Calculated properties

Within r2SCAN+rVV10, Si₀.₈₇Al₀.₁₃O₀.₁₈N₁.₁₇ glass (remark: a learned potential made the glass; this method failed its lab check; its conductivities tend to be low) is found to have a κAF at 300 K of 1.42 W/(m·K) and a thermal diffusivity at 300 K of 0.676 mm²/s.